DFT results

Compound, Space group, System, Functional, Remark, Calculated Eg [eV], measured
Rh2Pt, Pnma, -, HSE06, -, 0.00, -
LaHO2, P21/m, on the lattice of TbHO2, HSE06, -, 5.55, -
cubic Cs2LiGdI6, Fm-3m, -, HSE06, -, 3.78, -
orthorhombic Pd3PtSb2, Cmc2_1, -, HSE06, -, 0.00, -
TlPbNpBr6, Cc, -, r²SCAN+rVV10, -, 1.86, -
FeSi, Pm-3m, +2% biaxial strain in the (001) plane, PBEsol, -, 0.00, "unstrained FeSi (B20, P213): band gap = 0.05 eV (at low temperature, approximate)"
VCo6Ge, P4/mmm, -0.5% biaxial strain in the (001) plane, r²SCAN, doubtful, 0.00, -
LiNbO3-type magnesium titanium trioxide, -, -, HSE06, -, 5.04, MgTiO3 (R-3): band gap = 3.7 eV (298 K)